First-principles data

According to r2SCAN, MnRuSi₂ [P4/mmm] has a field gradient Vzz (Mn) of 0.63 ×10²¹ V/m², a field gradient's asymmetry (Mn) of 0.00, a quadrupole coupling size (Mn) of 5.03 MHz, a highest NQR line (Mn) of 1.51 MHz, a field gradient Vzz (Ru) of 0.54 ×10²¹ V/m² and a field gradient's asymmetry (Ru) of 0.00.
At the r2SCAN level, Rh2VGe [Cmcm] shows a plasma frequency of 2.58 eV, a rms Fermi velocity of 2.38 ×10⁵ m/s, a resistivity times mean free path of 20.7 ×10⁻¹⁶ Ω m², a lowest plasma frequency of 1.88 eV, a highest plasma frequency of 3.58 eV and a resistivity times mean free path along best axis of 11.9 ×10⁻¹⁶ Ω m².
According to r²SCAN+U, Pd₂ZrO₆ [Pca2₁] (non-spin-polarized) has a volume of 10.9 Å³ per atom.
At the r2SCAN level, Zn₃SeS₂ [Cc] shows a vibrational free energy (50 K) of 35 meV/atom, a vibrational free energy (100 K) of 32 meV/atom, a vibrational free energy (200 K) of 14 meV/atom, a vibrational free energy (298 K) of -13 meV/atom, a vibrational free energy (600 K) of -141 meV/atom and a vibrational free energy (1000 K) of -368 meV/atom.
According to r2SCAN, ScPdAs [P-62m] has a permittivity at 633 nm (ε1) of 11 and a permittivity at 633 nm (ε2) of 17.
According to r²SCAN+SOC, ordered Ba₁.₅Sr₀.₅Sn [Ibam] (remark: The undoped crystal's own electrons and holes change the coefficient by 10 μV/K or more up to 10¹⁸ per cm³ at 300 K, up to 10¹⁹ at 600 K and up to 10²⁰ at 900 K, and the second set's often at heavier doping and lower temperature too. Those values hang on the gap, and on giving electrons and holes the same relaxation time. r2SCAN usually makes a gap too narrow) has a undoped conductivity over relaxation time (c, 300 K) of 0.062 ×10¹⁸ per Ω m s, a undoped conductivity over relaxation time (c, 600 K) of 0.66 ×10¹⁸ per Ω m s and a undoped conductivity over relaxation time (c, 900 K) of 2.2 ×10¹⁸ per Ω m s.
According to r2SCAN, IrCoSi₄ [R3̄m] has a formation energy of -0.46 eV per atom.
According to HSE06+SOC, a CdTe/ZnₓMg₁₋ₓTe (x = 0.375) heterostructure on CdTe(001) has an electron barrier from the first layer into the second of 0.671 eV, a hole barrier from the first layer into the second of 0.310 eV, a theoretical first layer's gap of 1.27 eV and a theoretical second layer's gap of 2.25 eV.
According to r2SCAN, ZrFe₃Si₂ [C2/m] has a states at the Fermi level of 0.40 per eV per atom.
According to HSE06+SOC, hole transport in GeF₃ [Fm3̄m] has a highest power factor over relaxation time (300 K) of 33 ×10¹⁰ W/(m K² s), a highest power factor over relaxation time (600 K) of 56 ×10¹⁰ W/(m K² s) and a highest power factor over relaxation time (900 K) of 71 ×10¹⁰ W/(m K² s).
At the r2SCAN level, La₄Sc [I4/mmm] shows a bulk modulus of 26 GPa.
According to r²SCAN+SOC, LiTlSnS₂ [C2/m] has a valence spin splitting of 0.00 meV, a valence spin splitting coefficient α of 0.00 eV Å, a conduction spin splitting of 0.00 meV and a conduction spin splitting coefficient α of 0.00 eV Å.